DFT results

According to r²SCAN, cubic Lu4PdGa12 [No. 229] has a N(EF) of 0.16 per eV per atom.
According to r²SCAN, tetragonal Zr2MoIn [No. 123] has a N(EF) of 0.55 per eV per atom.